Calculated properties

Crystal	Symmetry	System	Theory	Result
BaCo2P2O8	R-3, No. 148	T = 600 K	r²SCAN+U	a-axis lattice thermal conductivity 2.6 W/m·K; phonon thermal conductivity along b 2.6 W/m·K; lattice thermal conductivity along the c axis 1.2 W/m·K
Al2Mg2Se5	P-3m1, No. 164	T = 300 K	r²SCAN+rVV10	a-axis lattice thermal conductivity 8.4 W/m·K; phonon thermal conductivity along b 8.4 W/m·K; lattice thermal conductivity along the c axis 1.1 W/m·K
Bi2Te3	R3m	at 600 K	r²SCAN+rVV10	lattice thermal conductivity κL 0.86 W/m·K; monoisotopic lattice thermal conductivity 0.86 W/m·K; lattice thermal conductivity of a polycrystal with 100 nm grains 0.62 W/m·K; phonon thermal diffusivity 0.74 mm²/s; isochoric heat capacity Cv 1.16 MJ/(m³ K); Cv-weighted anharmonic phonon linewidth as % of frequency 6.3
tetradymite (Bi2Te2S)	R-3m	at 600 K	r²SCAN+rVV10	a-axis lattice thermal conductivity 1.3 W/m·K; phonon thermal conductivity along b 1.3 W/m·K
Y2BaTe4	Pnma, No. 62	T = 600 K	r²SCAN+rVV10	lattice thermal conductivity κL 0.96 W/m·K; monoisotopic lattice thermal conductivity 0.96 W/m·K; lattice thermal conductivity of a polycrystal with 100 nm grains 0.82 W/m·K; phonon thermal diffusivity 0.83 mm²/s; isochoric heat capacity Cv 1.16 MJ/(m³ K); Cv-weighted anharmonic phonon linewidth as % of frequency 3.1
orthorhombic Nb2Ni4O9	Pbcn, No. 60	T = 600 K	r²SCAN+U	a-axis lattice thermal conductivity 2.9 W/m·K; phonon thermal conductivity along b 3.6 W/m·K; lattice thermal conductivity along the c axis 2.7 W/m·K
FeI2	C2/m	at 300 K	r²SCAN+U+rVV10	a-axis lattice thermal conductivity 2.5 W/m·K; phonon thermal conductivity along b 2.2 W/m·K; lattice thermal conductivity along the c axis 0.61 W/m·K
CrGeTe3	R-3	at 600 K	r²SCAN+rVV10	a-axis lattice thermal conductivity 5.7 W/m·K; phonon thermal conductivity along b 5.7 W/m·K; lattice thermal conductivity along the c axis 0.76 W/m·K
CuGd2RbSe4	Cmcm, No. 63	T = 600 K	r²SCAN+rVV10	lattice thermal conductivity κL 1.1 W/m·K; monoisotopic lattice thermal conductivity 1.1 W/m·K; lattice thermal conductivity of a polycrystal with 100 nm grains 0.92 W/m·K; phonon thermal diffusivity 0.73 mm²/s; isochoric heat capacity Cv 1.55 MJ/(m³ K); Cv-weighted anharmonic phonon linewidth as % of frequency 4.9
ZnCaSrF6	P-31c, No. 163	T = 300 K	r²SCAN	lattice thermal conductivity κL 2.2 W/m·K; monoisotopic lattice thermal conductivity 2.2 W/m·K; lattice thermal conductivity of a polycrystal with 100 nm grains 1.9 W/m·K; phonon thermal diffusivity 0.92 mm²/s; isochoric heat capacity Cv 2.37 MJ/(m³ K); Cv-weighted anharmonic phonon linewidth as % of frequency 4.3
alpha-AlNa3H6	-	T = 300 K	r²SCAN	lattice thermal conductivity κL 2.3 W/m·K; monoisotopic lattice thermal conductivity 2.3 W/m·K; lattice thermal conductivity of a polycrystal with 100 nm grains 1.9 W/m·K; phonon thermal diffusivity 1.2 mm²/s; isochoric heat capacity Cv 2.00 MJ/(m³ K); Cv-weighted anharmonic phonon linewidth as % of frequency 5.8
Ga3AgAs2Se2	P-4m2, No. 115	T = 600 K	r²SCAN	a-axis lattice thermal conductivity 1.4 W/m·K; phonon thermal conductivity along b 1.4 W/m·K; lattice thermal conductivity along the c axis 0.50 W/m·K